Calculated properties

r²SCAN gives the tungsten-magnesium pair (W_Hf–Mg_Hf) in baddeleyite-type hafnium oxide (remark: the host may rearrange around Mg_Hf–W_Hf(+2)) a binding energy Eb for Mg_Hf⁰ + W_Hf²⁺ → (Mg_Hf–W_Hf)²⁺ (isolated defects minus complex) of 0.30 eV. r²SCAN gives Si on Al's site next to a vacancy of O in alpha-Al2O3 (R-3c) (remark: Si_Al–v_O can rearrange into a lower defect) a binding energy Eb for Si_Al⁺ + V_O²⁺ → (Si_Al–V_O)³⁺ (isolated defects minus complex) of -0.80 eV, a binding energy Eb for Si_Al⁺ + V_O⁺ → (Si_Al–V_O)²⁺ (isolated defects minus complex) of -0.38 eV, a binding energy Eb for Si_Al⁺ + V_O⁰ → (Si_Al–V_O)⁺ (isolated defects minus complex) of 0.32 eV and a binding energy Eb for Si_Al⁻ + V_O⁰ → (Si_Al–V_O)⁻ (isolated defects minus complex) of 1.84 eV. HSE gives the gallium-calcium pair (Ga_Zr–Ca_Zr) in monoclinic zirconia (No. 14) (remark: a level of Ca_Zr–Ga_Zr may be missing) a binding energy Eb for Fermi level in the middle of the gap (isolated defects minus complex) of -0.06 eV. HSE gives the oxygen-arsenic pair (Oᵢ–As_Si) in silicon (Si) a binding energy Eb for As_Si⁺ + Oᵢ⁰ → (As_Si–Oᵢ)⁺ (isolated defects minus complex) of 0.15 eV. HSE predicts that the lithium-carbon pair (Li_Ga–C_Ga) in gallium nitride (GaN) (remark: the host may rearrange around C_Ga–Li_Ga(+2)) has a binding energy Eb for Fermi level at the valence band maximum (isolated defects minus complex) of 1.54 eV. HSE gives the vacancy-silicon pair (V_Hf–Si_Hf) in ordered Hf₀.₅Zr₀.₅O₂ (No. 7) (ordered alloy phase) (remark: Si_Hf–v_Hf(+1) can rearrange into a lower defect; the host may rearrange around Si_Hf–v_Hf(+1); a lower state of Si_Hf–v_Hf(+1) may be missing; v_Hf(0) can rearrange into a lower defect; the host may rearrange around v_Hf(0); v_Hf can rearrange into a lower defect) a binding energy Eb for Si_Hf⁺ + V_Hf⁰ → (Si_Hf–V_Hf)⁺ (isolated defects minus complex) of 1.03 eV. PBE0 gives the vacancy-sulfur pair (V_B–S_N) in zincblende boron nitride a binding energy Eb for S_N⁺ + V_B⁰ → (S_N–V_B)⁺ (isolated defects minus complex) of 2.43 eV and a binding energy Eb for S_N⁺ + V_B²⁻ → (S_N–V_B)⁻ (isolated defects minus complex) of 4.21 eV. PBE0 gives the aluminum-aluminum pair (Al_Si–Al_Si) in α-quartz silica (No. 154) a binding energy Eb for Al_Si⁻ + Al_Si⁰ → (Al_Si–Al_Si)⁻ (isolated defects minus complex) of 0.71 eV and a binding energy Eb for Al_Si⁻ + Al_Si⁻ → (Al_Si–Al_Si)²⁻ (isolated defects minus complex) of -1.37 eV.